| crystal | space group | case | method | remark | result |
|---|---|---|---|---|---|
| Sr₃Mg₂In₃ | Cmcm, #63 | - | r2SCAN | - | colour parameter L* 82; a* coordinate in CIELAB color space 1; b* coordinate in CIELAB colour space 12; CIE 1976 a,b chroma 12 |
| SrYAgS3 | P21/m | - | r2SCAN | - | ΔE_hull 22 meV per atom; E_coh per atom 4.80 eV atom⁻¹; calculated density 4.43 g/cm³ |
| K₃Bi₂(AsO₄)₃ | C2/c, #15 | - | r²SCAN shifted to the HSE06 gap+SOC | - | n_∞ 1.88; high-frequency dielectric constant ε_∞ 3.53; RI at 589 nm 1.93; long-wavelength birefringence 0.020; birefringence Δn at 589 nm 0.019; V-number 26 |
| PdV₄Te₈ | R-3m, #166 | - | r²SCAN+rVV10 | - | saturation magnetic polarisation J_s 0.049 T; spin polarization ratio at the Fermi level 4 % |
| FeCo₃Ge | R-3m, #166 | - | r2SCAN | - | G 97 GPa; modulus of elasticity 252 GPa |
| K8BeZr6Cl20 | Fm-3m | - | r²SCAN+rVV10 | - | principal component of the electric field gradient at the potassium site -3.31 ×10²¹ V/m²; EFG asymmetry (K) 0.00; unsigned quadrupole coupling constant (QCC) of K 4.83 MHz; highest zero-field quadrupole resonance frequency of the K nuclei 2.41 MHz; principal component of the electric field gradient at the beryllium site 0.00 ×10²¹ V/m²; principal component of the electric field gradient at the zirconium site -13.7 ×10²¹ V/m² |
| Mg₂Pd₈Ga | C2/m, #12 | - | r2SCAN | - | interband imaginary permittivity ε″ at 3 eV 10; interband imaginary permittivity ε″ at 5 eV 5.6 |
| GaN | - | interstitial W atom (Wᵢ), defect formation energy minimized over growth conditions | r²SCAN with HSE06 band edges | further charges may be stable | formation energy for E_F in the middle of the band gap 8.78 eV |
| SrZn2In | Pmma | - | r2SCAN | - | unsigned quadrupole coupling constant (QCC) of In 42.2 MHz; highest zero-field quadrupole resonance frequency of the In nuclei 6.81 MHz |
| RaV₂(P₂O₇)₂ | P-1, #2 | - | r²SCAN+U | - | magnitude of the V spin magnetic moment with spin-orbit coupling 1.53 Bohr magnetons; spin contribution to the total magnetic moment with SOC 4.00 μB per formula unit |
| MgZnS2 | P-4m2 | S on Zn's site | r²SCAN with HSE06 band edges | - | E(1-/2-) - E_VBM 2.28 eV; E_CBM - E(1-/2-) 1.53 eV |
| Sr2Cu2CoO2S2 | I4/mmm | (103) surface, ending in half a plane of OS2 over Cu | r2SCAN | - | γ_surf 0.8 J m⁻² |
| Ba₃In₂O₅F₂ | I4/mmm, #139 | hole-type charge carriers | HSE06+SOC | - | Seebeck coefficient S at T = 900 K and doping concentration 1e+18 cm⁻³ 658 μV/K; Seebeck coefficient S at T = 900 K and doping concentration 1e+19 cm⁻³ 459 μV/K; Seebeck coefficient S at T = 900 K and doping concentration 1e+20 cm⁻³ 261 μV/K; Seebeck coefficient S at T = 900 K and doping concentration 1e+21 cm⁻³ 78 μV/K |
| rhombohedral LaAlO₃ | - | Mg at the Al position complexed with a vacancy on the O sublattice (MgAl–VO) | PBE0 | a level of Mg_Al–v_O may be missing | pair binding energy for Mg_{Al}⁰ + V_{O}²⁺ → (Mg_{Al}–V_{O})²⁺ (> 0 is attractive) 0.28 eV; pair binding energy for Mg_{Al}¹⁻ + V_{O}²⁺ → (Mg_{Al}–V_{O})¹⁺ (> 0 is attractive) 0.44 eV; pair binding energy for Mg_{Al}¹⁻ + V_{O}¹⁺ → (Mg_{Al}–V_{O})⁰ (> 0 is attractive) 0.33 eV; pair binding energy for Mg_{Al}¹⁻ + V_{O}⁰ → (Mg_{Al}–V_{O})¹⁻ (> 0 is attractive) 0.10 eV |
| NbAu₄ | I4/m, #87 | uniaxial strain ε = -2.4% along [001] | WC | - | calculated electronic band gap 0.0 eV |
| NaCuCrSe₃ | P2₁/m, #11 | - | r2SCAN | - | unsigned quadrupole coupling constant (QCC) of Cu 18.3 MHz; highest zero-field quadrupole resonance frequency of the Cu nuclei 10.0 MHz; principal component of the electric field gradient at the chromium site 1.26 ×10²¹ V/m²; EFG asymmetry (Cr) 0.19; unsigned quadrupole coupling constant (QCC) of Cr 4.58 MHz; highest zero-field quadrupole resonance frequency of the Cr nuclei 2.31 MHz |